r²SCAN predicts that MnP-type IrSi [Pnma] has a lowest zone-center optical phonon frequency (negative if imaginary) of 85.37 cm^-1. r2SCAN+U predicts that TiSnNbO6 [P-31c] has a r.m.s. amplitude of thermal vibration of O along the c-axis at T = 298 K of 0.076 Å and an O RMS displacement ⊥ c at 298 K of 0.073 Å.